Compound & Space group & System & Method & Remark & Result \\
\hline
Hf₃Ru₄Ge₄ & Immm & in the Hf₃Ni₄Ge₄ lattice & rSCAN & - & N(E) within ~0.4 eV of E_F 0.522 states/eV per atom \\
Li3TlCl6 & R3 & - & r2SCAN & - & theoretical bandgap energy 2.73 eV \\
Mg3Zn3S2Se4 & Cm & - & PBEsol & without LO-TO splitting & highest optical phonon frequency at Γ 345 cm^-1 \\
orthorhombic Zn₂SnO₄(001) [spinel (100)]/hexagonal InN(112̄0) interface & - & - & r2SCAN+rVV10 & - & interface separation energy 1.84 J m-2; minimum atom–atom distance between film and substrate 1.93 Å; interfacial dipole energy 0.475 eV \\
CaAl₂Te₄ & I422 & (100)-oriented surface, 8.0 Å thin film & HSE06 & - & theoretical minimum vertical band gap 2.790 eV \\
Nb2Fe3Al & P63/mmc & (10-10) surface & r2SCAN & - & vacuum work function 4.27 eV \\
AuZnGa₄ & P222 & - & r2SCAN & - & 450 nm reflectance 81 %; 550 nm reflectance 81 %; 633 nm reflectance 82 %; 650 nm reflectance 82 % \\
La₃TiBi₅ & P6₃/mcm & Pt at infinite dilution & r2SCAN+rVV10 & it replaces Bi; with a chemical potential of -0.22 eV for the replaced atom & solution energy relative to the elemental solute 0.01 eV \\
ordered MoTe₀.₅Se₁.₅ & P6̄m2 & 600 K & r2SCAN+rVV10 & - & median group speed of heat-carrying modes in the direction of best heat conduction 2.2 km s⁻¹; median phonon lifetime (heat-carrying modes, κ_max direction) 14 ps \\
InW₃Te₃ & P6₃/m & - & r2SCAN+rVV10 & - & V_zz at the In nucleus 0.23 ×10²¹ V/m²; EFG asymmetry parameter η at the In site 0.00; absolute value of eQV_zz/h at the indium nucleus 4.26 MHz; In NQR frequency ν_NQR (highest line) 0.710 MHz; V_zz at the W nucleus -25.6 ×10²¹ V/m²; EFG asymmetry parameter η at the W site 0.08 \\
WNbC₂ & Pmm2 & - & HSE06 & - & lowest zone-center optical phonon frequency (negative if imaginary) 172.3 cm^-1 \\
zircon-type samarium arsenate & - & - & r2SCAN & 4f levels left out & pressure coefficient of the band gap dE_g/dP 43.2 meV/GPa; theoretical V(dE_g/dV) -5.73 eV; theoretical hydrostatic deformation potential of the lowest direct gap (dE/d ln V) -5.73 eV; hydrostatic bulk modulus 132 GPa \\
ordered GeTe₀.₂₅Se₀.₇₅ & Pmn2₁ & (010)-oriented surface, outermost layer 2 Ge, subsurface 2 Se & r2SCAN+rVV10 & - & surface energy σ 0.36 J m-2 \\
Ba₂RhIrSn₄ & Amm2 & - & r2SCAN & - & shortest Rh–Sn bond length 2.73 Å; shortest Ir–Sn bond length 2.75 Å; shortest Ba–Rh bond length 3.42 Å; shortest Ba–Ir bond length 3.43 Å \\
Zr₃Te₄ & P6₃/m & (101̄0)-oriented surface, slab: large & r2SCAN & - & DFT-r2SCAN adsorption energy of atomic hydrogen -1.37 eV \\
W₂TeSeS₂ & P3m1 & - & r2SCAN+rVV10 shifted to the HSE06 gap & - & long-wavelength index of refraction 3.66; high-frequency relative permittivity 13.4; refractive index at 589 nm 4.05; optical anisotropy Δn in the long-wavelength limit 0.815; Δn(589 nm) 0.900; direct absorption onset at α = 1 μm⁻¹ 1.18 eV \\
W₂Be₂SiC₄ & R3̄m & - & HSE06 & - & V/N 8.5 Å3/atom \\
cubic GaP(111)B/cubic GaAs(111)A interface, lattice match 3 & - & - & r2SCAN+rVV10 & - & interface separation energy 2.66 J m-2; minimum atom–atom distance between film and substrate 2.36 Å; interfacial dipole energy 0.533 eV \\
double perovskite Sr₂ScTaO₆ & P2₁/c & N incorporated on the O sublattice (N_O), 4e Wyckoff site, (x, y, z) = (0.32, 0.23, 0.03) & HSE06 & - & E(3+/2+) - E_VBM 0.93 eV; E_CBM - E(3+/2+) 4.17 eV; E(2+/0) - E_VBM 1.78 eV; E_CBM - E(2+/0) 3.31 eV; acceptor ionization energy (0/-) 1.94 eV; E_CBM - E(0/-) 3.16 eV \\
Pb₃Bi₂O₈ & C2/m & - & r2SCAN shifted to the HSE06 gap & - & theoretical absorption onset relative to the band gap 0.13 eV; direct absorption onset at α = 10 μm⁻¹ 2.93 eV; α_dir(589 nm) 0.00 per μm; η_max of an ideal 0.5 μm thick solar cell (direct transitions only) 12.2 % \\
Sc₄PI₅ & C2/m & - & r2SCAN+rVV10 & - & maximum ρλ over the transport axes 433 ×10⁻¹⁶ Ω m² \\
LiGe₂N₃ & Cmc2₁ & - & r2SCAN & - & density of states effective mass for electrons 0.32 mₑ; N_C (300 K) 4.4e+18 cm⁻³; energy separation to the next conduction band 1.86 eV; hole effective mass m_h* 2.3 mₑ; DOS effective mass m*_DOS (holes) 4.2 mₑ; effective valence band density of states (300 K) 2.1e+20 cm⁻³ \\
V₃Fe₂Pt₃ & Immm & - & r2SCAN & - & theoretical bandgap energy 0.00 eV \\
Al(SO₄)(OH) & C2/c & - & r2SCAN & - & centre wavenumber of the strongest Raman band 1085 cm^-1; area fraction of the most intense Raman line in per cent 29; Raman efficiency of the strongest peak 52 ×10⁻⁹ per cm per sr; total Raman scattering efficiency 180 ×10⁻⁹ per cm per sr; isotropic average of the electronic dielectric tensor 2.59 \\
MoPt₂GeSi₂ & Pmc2₁ & - & r2SCAN & - & Ge 4p electron count per atom (filled states) 2.7; DOS-weighted average of E − E_F over occupied Ge 4p states -4.65 eV; Si 3p electron count per atom (filled states) 2.6; DOS-weighted average of E − E_F over occupied Si 3p states -4.51 eV \\
RbAgTe & P6̄m2 & - & PBEsol & - & lowest zone-center optical phonon frequency (negative if imaginary) 61.25 cm^-1 \\
La₄AsNSe₂ & P2/m & - & r2SCAN+rVV10 & - & shortest La–N bond length 2.71 Å; shortest La–As bond length 2.94 Å; shortest La–Se bond length 3.00 Å \\
V₅Al₂C₃ & R3̄m & - & r2SCAN & - & percent change in lattice parameter a per 1% change in volume 0.34; percent change in lattice parameter c per 1% change in volume 0.33 \\
Sr₄PtO₆ & R3̄c & 300 K & r2SCAN & - & Λ_median of heat-carrying phonons 22 nm; median v_g of heat-carrying phonons 2.6 km s⁻¹; τ_median of heat-conducting phonons 7.1 ps \\
Mg₂Pt₃Al₉ & Cmcm & - & r2SCAN & - & shortest Pt–Al bond length 2.53 Å; shortest Mg–Al bond length 2.96 Å \\
hexagonal yttrium fluorosulfide & - & (101̄0)-oriented surface & r2SCAN & - & surface energy σ 0.69 J m-2 \\
ZrSn₂O₆ & Pmn2₁ & - & r2SCAN & - & V/N 12.3 Å3/atom \\